Calculated properties

Compound, Symmetry, Case, Method, Remark, Result
t-zirconia, -, Ti_{i} defect, HSE06 hybrid DFT, further charges may be stable, transition level above valence band (+4/+2) 3.37 eV; transition level below conduction band (+4/+2) 2.34 eV; transition level above valence band (+2/+1) 4.12 eV; transition level below conduction band (+2/+1) 1.60 eV; transition level above valence band (+1/0) 4.40 eV; transition level below conduction band (+1/0) 1.32 eV
Ti3Ta3Sn2, R32, -, r2SCAN meta-GGA, -, formation energy -0.2 eV per atom